DFT results

full-Heusler Co2FeSi; DFT-HSE06; unit cell volume (16 atoms): 177.1 Å³
HfWC2 (Imma); DFT-PBE; unit cell volume (32 atoms): 363.0 Å³
Sr3CdO4 (Pm-3m); DFT-r2SCAN; unit cell volume: 129.0 Å³; number of atoms in the cell: 8
TiTaAlC (P-3m1); DFT-r2SCAN; unit cell volume: 112.6 Å³; number of atoms in the cell: 8
TcN (P63/mmc); DFT-PBEsol; unit cell volume (Z = 2): 37.47 Å³
ScInN2 (P4/mmm); MS2; unit cell volume (4 atoms): 48.32 Å³
Os2ZrAl (Fm-3m); DFT-PBE; unit cell volume: 253.1 Å³; number of atoms in the cell: 16; volume per atom: 15.82 Å³
InAlP2 (P-4m2); GFN1-xTB (tight binding); unit cell volume: 95.00 Å³; number of atoms in the cell: 4; volume per atom: 23.75 Å³